## TlGaSn2Te6 (space group P1, no. 1)
r²SCAN+rVV10 results
unit-cell volume: 361.1 Å³
number of atoms in the cell: 10

## Na2LiBN2 (space group P42/mnm)
DFT (PBE) results
unit-cell volume: 157.1 Å³
number of formula units Z: 2
volume per atom: 13.09 Å³

## CaYMg2 (space group P4/mmm)
r2SCAN meta-GGA results
unit-cell volume (Z = 1): 117.0 Å³

## Sc3InO6 (space group R-3, no. 148)
HSE06 hybrid DFT results
unit-cell volume (hexagonal axes): 733.8 Å³
number of atoms in the cell: 60
volume per atom: 12.23 Å³

## Zr3Co4NiB2 (space group P4/mbm)
r2SCAN meta-GGA results
unit-cell volume: 252.2 Å³
number of atoms in the cell: 20

## Ti3GeO8 (space group Cmmm, no. 65)
MACE-MPA-0+D3(BJ) (machine-learned potential) results
unit-cell volume (24 atoms): 245.6 Å³

## Lu2ZrIn (space group P4/mmm, no. 123)
optB88-vdW results
unit-cell volume: 100.9 Å³
number of formula units Z: 1
volume per atom: 25.22 Å³

## SnSi5 (space group I-4m2)
DFT (PBEsol) results
unit-cell volume (Z = 2): 208.0 Å³

## Cs2Ag2Cl (space group P4/mmm, no. 123)
vdW-DF3-opt2 results
unit-cell volume (Z = 1): 162.2 Å³

## Zr2SiGeO8 (space group I-4m2, no. 119)
rigid-ion Morse (force field) results
unit-cell volume: 272.9 Å³
number of atoms in the cell: 24

## In2W2O5 (space group Pbca)
r2SCAN meta-GGA results
unit-cell volume (Z = 8): 1065 Å³

## Sc31ZrAg32 (space group Im-3m, no. 229)
DFT (PBEsol) results
unit-cell volume (Z = 2): 2479 Å³

## Cu2In4SbPTe4 (space group C222, no. 21)
rev-vdW-DF2 results
unit-cell volume: 735.4 Å³
number of atoms in the cell: 24

## IrPtGe2 (space group Pmn2_1, no. 31)
SevenNet-0 (machine-learned potential) results
unit-cell volume (8 atoms): 130.7 Å³
volume per atom: 16.33 Å³

## niobium monocarbide (space group Cmcm, no. 63)
DFT (PBEsol) results
unit-cell volume (Z = 4): 95.98 Å³

## ScHfSi4 (space group Amm2, no. 38)
r2SCAN meta-GGA results
unit-cell volume: 197.6 Å³
number of atoms in the cell: 12